crystal	symmetry	method	remark	result
berthierite (FeS4Sb2)	Pnma	DFT (r2SCAN)	-	elastic constant C11 51.2 GPa; elastic constant C12 28.6 GPa; elastic constant C13 16.2 GPa; elastic constant C22 98.7 GPa; elastic constant C23 22.8 GPa; elastic constant C33 38.5 GPa
monoclinic C7H7ClCuNO2	P21/c	r²SCAN+rVV10	-	elastic constant C44 12.3 GPa; elastic constant C55 9.3 GPa; elastic constant C66 5.8 GPa; elastic constant C15 0.3 GPa; elastic constant C25 -7.1 GPa; elastic constant C35 -2.2 GPa
triclinic triarsenic acid	P-1	r²SCAN+rVV10	-	elastic constant C11 108 GPa; elastic constant C12 3.5 GPa; elastic constant C13 26.5 GPa; elastic constant C22 68.6 GPa; elastic constant C23 17.2 GPa; elastic constant C33 49.7 GPa
Ca4GeN4	P-1	DFT (r2SCAN)	-	elastic constant C24 14.1 GPa; elastic constant C25 16.1 GPa; elastic constant C26 0.9 GPa; elastic constant C34 -14.1 GPa; elastic constant C35 -12.6 GPa; elastic constant C36 -1.9 GPa
Ca2GeN	Cmcm	DFT (r2SCAN)	-	elastic constant C11 109 GPa; elastic constant C12 39.0 GPa; elastic constant C13 42.6 GPa; elastic constant C22 86.4 GPa; elastic constant C23 30.4 GPa; elastic constant C33 128 GPa
tetragonal Ba2GePt4Zn3	P-4m2	DFT (r2SCAN)	elastically unstable	elastic constant C11 116 GPa; elastic constant C12 44.6 GPa; elastic constant C13 86.0 GPa; elastic constant C33 122 GPa; elastic constant C44 32.0 GPa; elastic constant C66 -13.8 GPa
tetragonal In2LaSn	P4/mmm	DFT (r2SCAN)	-	elastic constant C11 88.1 GPa; elastic constant C12 43.9 GPa; elastic constant C13 40.1 GPa; elastic constant C33 83.0 GPa; elastic constant C44 30.6 GPa; elastic constant C66 27.6 GPa
orthorhombic rubidium difluorophosphate	Pnma	DFT (r2SCAN)	-	elastic constant C44 10.9 GPa; elastic constant C55 7.0 GPa; elastic constant C66 12.7 GPa
C4H7LiO2	P21/c	r²SCAN+rVV10	-	elastic constant C46 -2.2 GPa
monoclinic silica	Cc	DFT (r2SCAN)	-	elastic constant C46 8.4 GPa
monoclinic La3NTe3	C2/m	r²SCAN+rVV10	elastically unstable	elastic constant C46 -10.5 GPa
BaZnMoF7	P21/c	r²SCAN+U	-	elastic constant C11 77.1 GPa; elastic constant C12 48.7 GPa; elastic constant C13 42.2 GPa; elastic constant C22 86.6 GPa; elastic constant C23 40.0 GPa; elastic constant C33 106 GPa
tetragonal Co4CuHf5	P4/mmm	DFT (r2SCAN)	-	elastic constant C11 245 GPa; elastic constant C12 89.9 GPa; elastic constant C13 102 GPa; elastic constant C33 241 GPa; elastic constant C44 79.8 GPa; elastic constant C66 78.3 GPa
trigonal CaP2Pt2Y	P-3m1	DFT (r2SCAN)	-	elastic constant C11 236 GPa; elastic constant C12 143 GPa; elastic constant C13 52.7 GPa; elastic constant C33 141 GPa; elastic constant C44 41.1 GPa; elastic constant C14 0.7 GPa
monoclinic aluminum phosphate	P21	DFT (r2SCAN)	-	elastic constant C46 -1.2 GPa
YSe2S	Cmcm	r²SCAN+rVV10	-	elastic constant C11 164 GPa; elastic constant C12 12.4 GPa; elastic constant C13 84.1 GPa; elastic constant C22 73.1 GPa; elastic constant C23 12.5 GPa; elastic constant C33 164 GPa
rhombohedral CaF6Ge	R-3	DFT (r2SCAN)	-	elastic constant C15 10.7 GPa
cubic NbO8Sr6	Fm-3m	DFT (r2SCAN)	-	elastic constant C11 180 GPa; elastic constant C12 51.2 GPa; elastic constant C44 52.6 GPa
monoclinic CaNi3O14P4	P21/c	r²SCAN+U	-	elastic constant C46 -7.6 GPa
tetragonal Co5Hf4Sc	P4/mmm	DFT (r2SCAN)	-	elastic constant C11 261 GPa; elastic constant C12 82.9 GPa; elastic constant C13 82.5 GPa; elastic constant C33 256 GPa; elastic constant C44 78.8 GPa; elastic constant C66 81.3 GPa
tetragonal Ag3Ca5	I4/mcm	DFT (r2SCAN)	-	elastic constant C11 50.3 GPa; elastic constant C12 21.9 GPa; elastic constant C13 25.9 GPa; elastic constant C33 39.9 GPa; elastic constant C44 15.8 GPa; elastic constant C66 14.5 GPa
triclinic O10TlV4	P-1	r²SCAN+U	-	elastic constant C44 22.3 GPa; elastic constant C55 17.0 GPa; elastic constant C66 52.0 GPa; elastic constant C14 1.5 GPa; elastic constant C15 3.4 GPa; elastic constant C16 -8.6 GPa
monoclinic GaPt2Y2	C2/c	DFT (r2SCAN)	-	elastic constant C44 36.6 GPa; elastic constant C55 41.6 GPa; elastic constant C66 52.2 GPa; elastic constant C15 -14.2 GPa; elastic constant C25 10.3 GPa; elastic constant C35 -9.9 GPa
SrCu2Sn2	C2/m	DFT (r2SCAN)	-	elastic constant C11 97.9 GPa; elastic constant C12 34.2 GPa; elastic constant C13 32.4 GPa; elastic constant C22 111 GPa; elastic constant C23 45.8 GPa; elastic constant C33 128 GPa